Calculated properties

formula; space group; method; remark; result
ordered Ba₀.₅Ca₁.₅Au; C2/m, No. 12; r2SCAN; -; "energy above hull 65 meV/atom; cohesive energy 3.09 eV/atom; states at Fermi level 0.71 per eV per atom; unenhanced Sommerfeld coefficient 4.98 mJ/(mol K²); density 5.32 g/cm³; formation energy with spin-orbit coupling -0.573 eV/atom"
Ba₂NiPt₃Sn₄; P4̄m2, No. 115; r2SCAN; -; "energy above hull 32 meV/atom; cohesive energy 4.62 eV/atom; states at Fermi level 0.53 per eV per atom; unenhanced Sommerfeld coefficient 12.5 mJ/(mol K²); density 9.71 g/cm³; formation energy with spin-orbit coupling -0.719 eV/atom"
Y₇Rh₂Te₂; Imm2, No. 44; r2SCAN; -; "energy above hull 0.0 meV/atom; cohesive energy 4.99 eV/atom; states at Fermi level 0.66 per eV per atom; unenhanced Sommerfeld coefficient 17.1 mJ/(mol K²); density 6.04 g/cm³; formation energy with spin-orbit coupling -0.957 eV/atom"
Ti8C3Sb2N3; P-3m1; r2SCAN; -; "energy above hull 92 meV/atom; cohesive energy 6.17 eV/atom; states at Fermi level 0.52 per eV per atom; unenhanced Sommerfeld coefficient 19.5 mJ/(mol K²); density 6.02 g/cm³; formation energy with spin-orbit coupling -1.180 eV/atom"
Zr8Ge2C3N3; P-3m1; r2SCAN; -; "energy above hull 82 meV/atom; cohesive energy 6.94 eV/atom; states at Fermi level 0.31 per eV per atom; unenhanced Sommerfeld coefficient 11.8 mJ/(mol K²); density 6.88 g/cm³"
NpNiSi₃; I4mm, No. 107; r2SCAN; -; "energy above hull 5 meV/atom; cohesive energy 5.20 eV/atom; states at Fermi level 0.30 per eV per atom; unenhanced Sommerfeld coefficient 3.60 mJ/(mol K²); density 8.00 g/cm³; formation energy with spin-orbit coupling -0.576 eV/atom"
Ca₂MgRh₂; Immm, No. 71; r2SCAN; -; "energy above hull 0.0 meV/atom; cohesive energy 3.78 eV/atom; states at Fermi level 0.40 per eV per atom; unenhanced Sommerfeld coefficient 4.70 mJ/(mol K²); density 4.84 g/cm³"
NiHf₄S₈; C2/m, No. 12; r2SCAN; -; "energy above hull 62 meV/atom; cohesive energy 5.74 eV/atom; states at Fermi level 0.25 per eV per atom; unenhanced Sommerfeld coefficient 7.8 mJ/(mol K²); density 6.59 g/cm³; formation energy with spin-orbit coupling -1.601 eV/atom"
CeEuCr₂O₆; Imm2, No. 44; r2SCAN+U; -; "energy above hull 7 meV/atom; states at Fermi level 0.93 per eV per atom; unenhanced Sommerfeld coefficient 21.9 mJ/(mol K²); density 7.17 g/cm³"
HfCoRhIn; F4̄3m, No. 216; r2SCAN; -; "energy above hull 0.0 meV/atom; cohesive energy 5.32 eV/atom; states at Fermi level 0.29 per eV per atom; unenhanced Sommerfeld coefficient 2.76 mJ/(mol K²); density 11.75 g/cm³; formation energy with spin-orbit coupling -0.591 eV/atom"
Pd₄CuGaP; P4/mmm, No. 123; r2SCAN; -; "energy above hull 23 meV/atom; cohesive energy 4.27 eV/atom; states at Fermi level 0.35 per eV per atom; unenhanced Sommerfeld coefficient 5.74 mJ/(mol K²); density 9.74 g/cm³"
Ti₃Ni₂Ga₃; P6̄2m, No. 189; r2SCAN; -; "energy above hull 53 meV/atom; cohesive energy 4.50 eV/atom; states at Fermi level 0.64 per eV per atom; unenhanced Sommerfeld coefficient 12.00 mJ/(mol K²); density 6.78 g/cm³"
Sb₂Se; P2₁/m, No. 11; r2SCAN+rVV10; -; "energy above hull 75 meV/atom; cohesive energy 2.85 eV/atom; states at Fermi level 0.04 per eV per atom; unenhanced Sommerfeld coefficient 0.30 mJ/(mol K²); density 6.10 g/cm³; formation energy with spin-orbit coupling -0.082 eV/atom"
TiNi15Al4; P4/mmm; r2SCAN; -; "energy above hull 0.0 meV/atom; cohesive energy 4.88 eV/atom; states at Fermi level 0.57 per eV per atom; unenhanced Sommerfeld coefficient 26.6 mJ/(mol K²); density 7.79 g/cm³"
ordered Ta₀.₅Nb₀.₅Co₂; F4̄3m, No. 216; r2SCAN; -; "energy above hull 24 meV/atom; cohesive energy 5.64 eV/atom; states at Fermi level 0.63 per eV per atom; unenhanced Sommerfeld coefficient 4.44 mJ/(mol K²); density 10.93 g/cm³; formation energy with spin-orbit coupling -0.089 eV/atom"
Ba₂Au₃Zn₅; Ibam, No. 72; r2SCAN; -; "energy above hull 31 meV/atom; cohesive energy 2.63 eV/atom; states at Fermi level 0.49 per eV per atom; unenhanced Sommerfeld coefficient 11.5 mJ/(mol K²); density 8.83 g/cm³; formation energy with spin-orbit coupling -0.471 eV/atom"
Mg₅Ag₆In; Immm, No. 71; r2SCAN; -; "energy above hull 0.0 meV/atom; cohesive energy 2.55 eV/atom; states at Fermi level 0.25 per eV per atom; unenhanced Sommerfeld coefficient 7.1 mJ/(mol K²); density 6.70 g/cm³"
Pd₇InBi₂As₂; C2/m, No. 12; r2SCAN; -; "energy above hull 76 meV/atom; cohesive energy 3.80 eV/atom; states at Fermi level 0.42 per eV per atom; unenhanced Sommerfeld coefficient 11.8 mJ/(mol K²); density 10.26 g/cm³; formation energy with spin-orbit coupling -0.339 eV/atom"
Li₆Pt₂Cu; R3̄m, No. 166; r2SCAN; -; "energy above hull 0.0 meV/atom; cohesive energy 3.14 eV/atom; states at Fermi level 0.26 per eV per atom; unenhanced Sommerfeld coefficient 5.49 mJ/(mol K²); density 6.88 g/cm³; formation energy with spin-orbit coupling -0.375 eV/atom"
Lu₂Mo₂C₃; C2/m, No. 12; r2SCAN; -; "energy above hull 44 meV/atom; cohesive energy 6.56 eV/atom; states at Fermi level 0.29 per eV per atom; unenhanced Sommerfeld coefficient 4.83 mJ/(mol K²); density 9.78 g/cm³"
Ni₁₅Al₄Ge; P4/mmm, No. 123; r2SCAN; -; "energy above hull 1 meV/atom; cohesive energy 4.79 eV/atom; states at Fermi level 0.57 per eV per atom; unenhanced Sommerfeld coefficient 27.0 mJ/(mol K²); density 8.03 g/cm³"
SmPtSn; P6̄2m, No. 189; r2SCAN; 4f levels left out; "energy above hull 0.0 meV/atom; states at Fermi level 0.29 per eV per atom; unenhanced Sommerfeld coefficient 2.04 mJ/(mol K²); density 11.48 g/cm³; formation energy with spin-orbit coupling -1.157 eV/atom"
Ta₃Cu; Cmmm, No. 65; r2SCAN; -; "energy above hull 75 meV/atom; cohesive energy 6.87 eV/atom; states at Fermi level 0.84 per eV per atom; unenhanced Sommerfeld coefficient 7.92 mJ/(mol K²); density 15.27 g/cm³; formation energy with spin-orbit coupling 0.068 eV/atom"
HfIr₂Zn; Fm3̄m, No. 225; r2SCAN; -; "energy above hull 0.0 meV/atom; cohesive energy 6.32 eV/atom; states at Fermi level 0.08 per eV per atom; unenhanced Sommerfeld coefficient 0.72 mJ/(mol K²); density 16.94 g/cm³; formation energy with spin-orbit coupling -0.792 eV/atom"
CsGdCuS₃; Cmcm, No. 63; r2SCAN+rVV10; -; "energy above hull 42 meV/atom; cohesive energy 4.56 eV/atom; states at Fermi level 0.44 per eV per atom; unenhanced Sommerfeld coefficient 6.24 mJ/(mol K²); density 4.73 g/cm³"
SrY₂Ag₂Al₇; R3̄m, No. 166; r2SCAN; -; "energy above hull 0.0 meV/atom; cohesive energy 3.88 eV/atom; states at Fermi level 0.41 per eV per atom; unenhanced Sommerfeld coefficient 11.6 mJ/(mol K²); density 4.61 g/cm³"
Sc₄GaSnC₂; P6̄m2, No. 187; r2SCAN; -; "energy above hull 48 meV/atom; cohesive energy 5.39 eV/atom; states at Fermi level 0.16 per eV per atom; unenhanced Sommerfeld coefficient 2.96 mJ/(mol K²); density 4.60 g/cm³; formation energy with spin-orbit coupling -0.712 eV/atom"
ordered TiIn₀.₂Al₀.₈; P4/mmm, No. 123; r2SCAN; -; "energy above hull 6 meV/atom; cohesive energy 4.42 eV/atom; states at Fermi level 0.79 per eV per atom; unenhanced Sommerfeld coefficient 3.70 mJ/(mol K²); density 4.61 g/cm³"
Y₃Rh₂Si₃; Cmcm, No. 63; r2SCAN; -; "energy above hull 5 meV/atom; cohesive energy 5.71 eV/atom; states at Fermi level 0.47 per eV per atom; unenhanced Sommerfeld coefficient 8.96 mJ/(mol K²); density 6.04 g/cm³"
MgPtAl₅; P4/mmm, No. 123; r2SCAN; -; "energy above hull 68 meV/atom; cohesive energy 4.00 eV/atom; states at Fermi level 0.30 per eV per atom; unenhanced Sommerfeld coefficient 4.97 mJ/(mol K²); density 4.87 g/cm³; formation energy with spin-orbit coupling -0.376 eV/atom"
Mg2MnTaN4; P2/m; r2SCAN; -; "energy above hull 64 meV/atom; cohesive energy 5.30 eV/atom; states at Fermi level 0.16 per eV per atom; unenhanced Sommerfeld coefficient 3.12 mJ/(mol K²); density 6.97 g/cm³; formation energy with spin-orbit coupling -1.074 eV/atom"
PdAg₆Au; P4/mmm, No. 123; r2SCAN; -; "energy above hull 0.0 meV/atom; cohesive energy 3.16 eV/atom; states at Fermi level 0.20 per eV per atom; unenhanced Sommerfeld coefficient 3.76 mJ/(mol K²); density 11.65 g/cm³; formation energy with spin-orbit coupling -0.069 eV/atom"